DFT results

With HSE06 hybrid DFT, we obtain for a S vacancy defect (Vac_S) in tetragonal AgCd2InS4 (I-42m) a (0/2+) CTL above the VBM of 0.80 eV and a (0/2+) CTL below the CBM of 0.96 eV. With r2SCAN meta-GGA, we obtain for Ca6GeO8 (Fm-3m) a C11 of 222 GPa, a C12 of 62.5 GPa and a C44 of 72.9 GPa.